DFT (PBEsol) predicts that CsIrO2 (space group R-3m) (remark: doubtful) has a m_h* (harmonic average over directions) of 1.258 m_0. HSE06+D3(BJ) predicts that C10H24As2O4 (space group C2/m) (remark: doubtful) has a m_h* (harmonic average over directions) of 1.588 m_0. r2SCAN meta-GGA gives YAlTa2O8 (yttrium aluminum tantalum oxide) (space group I-4) a m_h* (harmonic average over directions) of 1.908 m_0. r²SCAN+D3(BJ) predicts that BiSbSe3 (space group P2/m) has a m_h* (harmonic average over directions) of 0.251 m_0, a highest Γ-point phonon frequency of the simulation cell of 198.7 cm-1 and an excess enthalpy over a mechanical mixture of R-3m Bi2Se3 and R-3m Sb2Se3 of 1.154 meV/atom.